{"formula": "LaCoZn2Ga", "sg": "P4/mmm", "xc": "r2SCAN meta-GGA", "T_MF [K]": 100, "Curie–Weiss temperature [K]": 100}
{"formula": "Cr2MnRh6", "sg": "C2/m", "xc": "r2SCAN meta-GGA", "Mn NQCC (absolute value) [MHz]": 12.5, "maximum manganese nuclear quadrupole resonance (NQR) frequency [MHz]": 3.74}